DFT results

Sn3Si3Ge2 in P1; PBE; cell volume 192.4 Å³; number of formula units Z 1
ZrTiO4 in P21; r2SCAN+rVV10; cell volume 127.0 Å³; number of atoms in the cell 12
monoclinic Pt4HfSi3 in Pm, #6; PBEsol; cell volume (8 atoms) 128.2 Å³
wurtzite zinc telluride; HSE06; cell volume (4 atoms) 115.9 Å³; volume per atom 28.99 Å³